{"compound": "NdCdTl", "space_group": "P63/mmc", "method": "r2SCAN meta-GGA", "orbital-resolved DOS at E_F for Nd 5d (eV⁻¹ per Nd atom)": 0.92, "orbital-resolved DOS at E_F for Cd 4d (eV⁻¹ per Cd atom)": 0.017, "orbital-resolved DOS at E_F for Tl 6s (eV⁻¹ per Tl atom)": 0.010, "orbital-resolved DOS at E_F for Tl 6p (eV⁻¹ per Tl atom)": 0.42}
{"compound": "YPtAu2", "space_group": "I4/mmm", "method": "r2SCAN meta-GGA", "orbital-resolved DOS at E_F for Y 4d (eV⁻¹ per Y atom)": 0.38, "orbital-resolved DOS at E_F for Pt 5d (eV⁻¹ per Pt atom)": 0.16, "orbital-resolved DOS at E_F for Au 5d (eV⁻¹ per Au atom)": 0.10}